Computed values

Formula  Functional  Remark  Result
GaSb–In₀.₃₁₂₅Al₀.₁₂₅Ga₀.₅₆₂₅As₀.₂₅Sb₀.₇₅ heterointerface, pseudomorphic on AlAs₀.₂₅Sb₀.₇₅(001)  HSE06 + SOC  -  conduction band discontinuity ΔEc (positive if higher in In₀.₃₁₂₅Al₀.₁₂₅Ga₀.₅₆₂₅As₀.₂₅Sb₀.₇₅) -0.240 eV; valence band discontinuity ΔEv (positive if higher in GaSb) 0.134 eV; calculated band gap of GaSb 0.650 eV; calculated band gap of In₀.₃₁₂₅Al₀.₁₂₅Ga₀.₅₆₂₅As₀.₂₅Sb₀.₇₅ 0.544 eV
SiSn (9.375% Sn)–Ge heterointerface, pseudomorphic on Ge(001)  HSE06 + SOC  -  conduction band discontinuity ΔEc (positive if higher in Ge) 0.581 eV; calculated band gap of Ge 0.716 eV
In0.5625Al0.4375As0.875Sb0.125/Al0.875Ga0.125As0.3125Sb0.6875 on InAs0.3125P0.6875(001)  HSE06 + SOC  -  conduction band discontinuity ΔEc (positive if higher in Al₀.₈₇₅Ga₀.₁₂₅As₀.₃₁₂₅Sb₀.₆₈₇₅) 0.642 eV; valence band discontinuity ΔEv (positive if higher in In₀.₅₆₂₅Al₀.₄₃₇₅As₀.₈₇₅Sb₀.₁₂₅) -0.256 eV; calculated band gap of In₀.₅₆₂₅Al₀.₄₃₇₅As₀.₈₇₅Sb₀.₁₂₅ 1.030 eV; calculated band gap of Al₀.₈₇₅Ga₀.₁₂₅As₀.₃₁₂₅Sb₀.₆₈₇₅ 1.416 eV
Sr₀.₅Ca₀.₅TiO₃–NaTaO₃ heterointerface, pseudomorphic on Sr₀.₅Ca₀.₅TiO₃(001)  a dielectric-dependent hybrid + SOC  this method failed a lab check: barrier for electrons  conduction band discontinuity ΔEc (positive if higher in NaTaO₃) 0.229 eV
InAs–In₀.₉₃₇₅Al₀.₀₆₂₅As₀.₆₂₅P₀.₃₇₅ heterointerface, pseudomorphic on GaSb(001)  HSE06 + SOC  -  conduction band discontinuity ΔEc (positive if higher in In₀.₉₃₇₅Al₀.₀₆₂₅As₀.₆₂₅P₀.₃₇₅) 0.253 eV; valence band discontinuity ΔEv (positive if higher in InAs) 0.089 eV; calculated band gap of InAs 0.263 eV; calculated band gap of In₀.₉₃₇₅Al₀.₀₆₂₅As₀.₆₂₅P₀.₃₇₅ 0.605 eV
Ba₀.₅Pb₀.₅Hf₀.₂₅Sn₀.₇₅O₃–Sr₀.₅Pb₀.₅Sn₀.₇₅Ti₀.₂₅O₃ heterointerface, pseudomorphic on Sr₀.₅Pb₀.₅Sn₀.₇₅Ti₀.₂₅O₃(001)  a dielectric-dependent hybrid + SOC  this method failed a lab check: barrier for electrons  conduction band discontinuity ΔEc (positive if higher in Sr₀.₅Pb₀.₅Sn₀.₇₅Ti₀.₂₅O₃) 0.068 eV
Hg₀.₂₅Zn₀.₇₅S₀.₀₆₂₅Te₀.₉₃₇₅–ZnTe heterointerface, pseudomorphic on ZnTe(001)  HSE06 + SOC  -  conduction band discontinuity ΔEc (positive if higher in ZnTe) 0.620 eV; valence band discontinuity ΔEv (positive if higher in Hg₀.₂₅Zn₀.₇₅S₀.₀₆₂₅Te₀.₉₃₇₅) 0.147 eV; calculated band gap of Hg₀.₂₅Zn₀.₇₅S₀.₀₆₂₅Te₀.₉₃₇₅ 1.222 eV; calculated band gap of ZnTe 1.989 eV
In0.1875Al0.8125As/Si0.09375Ge0.90625 on Ge(110)  HSE06 + SOC  this method failed a lab check: barrier for electrons  conduction band discontinuity ΔEc (positive if higher in Si₀.₀₉₃₇₅Ge₀.₉₀₆₂₅) -0.093 eV
InAs/GaAs0.0625Sb0.9375 on GaSb(001)  HSE06 + SOC  -  conduction band discontinuity ΔEc (positive if higher in GaAs₀.₀₆₂₅Sb₀.₉₃₇₅) 0.783 eV; valence band discontinuity ΔEv (positive if higher in InAs) -0.546 eV; calculated band gap of InAs 0.263 eV; calculated band gap of GaAs₀.₀₆₂₅Sb₀.₉₃₇₅ 0.500 eV
AlSb–GaAsSb (68.75% Sb) heterointerface, pseudomorphic on InAs(001)  HSE06 + SOC  -  conduction band discontinuity ΔEc (positive if higher in GaAs₀.₃₁₂₅Sb₀.₆₈₇₅) -0.713 eV; valence band discontinuity ΔEv (positive if higher in AlSb) -0.354 eV; calculated band gap of AlSb 1.419 eV; calculated band gap of GaAs₀.₃₁₂₅Sb₀.₆₈₇₅ 0.353 eV
InAs0.25Sb0.75/In0.8125Al0.1875Sb on In0.8125Al0.1875Sb(001)  HSE06 + SOC  a layer has next to no gap  conduction band discontinuity ΔEc (positive if higher in In₀.₈₁₂₅Al₀.₁₈₇₅Sb) 0.511 eV; valence band discontinuity ΔEv (positive if higher in InAs₀.₂₅Sb₀.₇₅) 0.014 eV; calculated band gap of InAs₀.₂₅Sb₀.₇₅ -0.101 eV; calculated band gap of In₀.₈₁₂₅Al₀.₁₈₇₅Sb 0.423 eV
GaAsP (56.25% P)–In₀.₆₂₅Al₀.₃₇₅As₀.₁₂₅P₀.₈₇₅ heterointerface, pseudomorphic on GaAs(001)  HSE06 + SOC  -  conduction band discontinuity ΔEc (positive if higher in In₀.₆₂₅Al₀.₃₇₅As₀.₁₂₅P₀.₈₇₅) 0.005 eV; valence band discontinuity ΔEv (positive if higher in GaAs₀.₄₃₇₅P₀.₅₆₂₅) 0.361 eV; calculated band gap of GaAs₀.₄₃₇₅P₀.₅₆₂₅ 1.711 eV; calculated band gap of In₀.₆₂₅Al₀.₃₇₅As₀.₁₂₅P₀.₈₇₅ 2.076 eV
AlSb/Al0.1875Ga0.8125Sb on GaSb(001)  HSE06 + SOC  -  conduction band discontinuity ΔEc (positive if higher in Al₀.₁₈₇₅Ga₀.₈₁₂₅Sb) -0.292 eV; valence band discontinuity ΔEv (positive if higher in AlSb) -0.364 eV; calculated band gap of AlSb 1.456 eV; calculated band gap of Al₀.₁₈₇₅Ga₀.₈₁₂₅Sb 0.800 eV
AlGaSb (12.5% Al)–In₀.₈₁₂₅Al₀.₁₈₇₅As₀.₇₅Sb₀.₂₅ heterointerface, pseudomorphic on GaSb(001)  HSE06 + SOC  -  conduction band discontinuity ΔEc (positive if higher in In₀.₈₁₂₅Al₀.₁₈₇₅As₀.₇₅Sb₀.₂₅) -0.699 eV; valence band discontinuity ΔEv (positive if higher in Al₀.₁₂₅Ga₀.₈₇₅Sb) 0.416 eV; calculated band gap of Al₀.₁₂₅Ga₀.₈₇₅Sb 0.716 eV; calculated band gap of In₀.₈₁₂₅Al₀.₁₈₇₅As₀.₇₅Sb₀.₂₅ 0.434 eV
AlAs₀.₀₆₂₅P₀.₁₈₇₅Sb₀.₇₅–ZnTe heterointerface, pseudomorphic on GaSb(110)  HSE06 + SOC  this method failed a lab check: barrier for electrons  conduction band discontinuity ΔEc (positive if higher in ZnTe) 0.267 eV
InAs–In₀.₁₈₇₅Al₀.₈₁₂₅As₀.₅Sb₀.₅ heterointerface, pseudomorphic on InAs(001)  HSE06 + SOC  -  conduction band discontinuity ΔEc (positive if higher in In₀.₁₈₇₅Al₀.₈₁₂₅As₀.₅Sb₀.₅) 1.177 eV; calculated band gap of InAs 0.300 eV; calculated band gap of In₀.₁₈₇₅Al₀.₈₁₂₅As₀.₅Sb₀.₅ 1.430 eV
GaAsSb (25% Sb)–InGaAs (43.75% In) heterointerface, pseudomorphic on InP(001)  HSE06 + SOC  -  conduction band discontinuity ΔEc (positive if higher in In₀.₄₃₇₅Ga₀.₅₆₂₅As) -0.247 eV; valence band discontinuity ΔEv (positive if higher in GaAs₀.₇₅Sb₀.₂₅) 0.275 eV; calculated band gap of GaAs₀.₇₅Sb₀.₂₅ 0.600 eV; calculated band gap of In₀.₄₃₇₅Ga₀.₅₆₂₅As 0.627 eV